[r2SCAN] CaRh2 [P63/mmc]: E_form = -0.45 eV/atom
[r2SCAN] SrRhIn2Al2 [Pmma]: interband imaginary permittivity ε″ at 0.5 eV = 41, interband imaginary permittivity ε″ at 0.75 eV = 17, interband imaginary permittivity ε″ at 1 eV = 11, interband imaginary permittivity ε″ at 1.25 eV = 17, interband imaginary permittivity ε″ at 1.5 eV = 21, interband imaginary permittivity ε″ at 2 eV = 29
[r2SCAN] tetragonal ordered SrAg2Sb0.5As1.5 [P-4m2, No. 115]: lightness (L*) = 65, CIE a* = 0.00, color parameter b* = -4, colour coordinate C* (CIELAB) = 4
[r2SCAN] hexagonal thallium(I) phosphate [P63, No. 173] (remark: signs depend on the cell's orientation): second harmonic generation (SHG) coefficient d33 = -11.6 pm/V, second harmonic generation (SHG) coefficient d31 = 2.73 pm/V
[r2SCAN] orthorhombic YNi4Al [Cmmm, No. 65]: electron-phonon resistivity at 300 K = 13.0 μΩ cm
[HSE06] trigonal Mg2Ga2Te2S3 [P-3m1, No. 164]: theoretical Eg^dir = 2.85 eV, theoretical energy gap including spin-orbit interaction = 1.75 eV, theoretical lowest direct bandgap including spin-orbit interaction = 2.61 eV
[r2SCAN+rVV10] monoclinic Ga2AlTe3 [C2/m, No. 12]: bulk-to-shear modulus ratio = 1.67, longitudinal wave speed cL = 2.88 km s⁻¹, sound velocity vT (shear mode) = 1.66 km s⁻¹, mean sound velocity vm = 1.85 km s⁻¹, Debye temperature = 175 K, minimum lattice thermal conductivity = 0.35 W/(m·K)
[r2SCAN with HSE06 band edges] film of V3Si on Si (001), with La segregated at the interface (remark: this method failed its lab check): n-SBH = 0.35 eV, p-SBH = 0.77 eV
[r2SCAN] tetragonal MgMnRh2 [P4/mmm, No. 123]: electronic density of states at the Fermi level N(EF) = 0.59 per eV per atom
[r2SCAN+rVV10] orthorhombic PuO2(NO3) [Imm2, No. 44]: electric field gradient (EFG) Vzz at nitrogen nuclei = -1.70 ×10²¹ V/m², η of the EFG at N = 0.24, abs(CQ) for N = 0.842 MHz, highest NQR transition frequency for N = 0.682 MHz
[r2SCAN] tetragonal Sc2Rh5GaB2 [P4/mbm, No. 127]: PDOS(EF) of scandium 3d orbitals per eV per atom of Sc = 0.28, PDOS(EF) of rhodium 4d orbitals per eV per atom of Rh = 0.23, PDOS(EF) of gallium 4s orbitals per eV per atom of Ga = 0.009, PDOS(EF) of gallium 4p orbitals per eV per atom of Ga = 0.14, PDOS(EF) of boron 2p orbitals per eV per atom of B = 0.15
[RS-DDH] tetragonal Al5NP4 [I-4, No. 82]: theoretical widest gap in the density of states around EF = 2.183 eV, theoretical energy of the lowest unoccupied state relative to the highest occupied state = 2.183 eV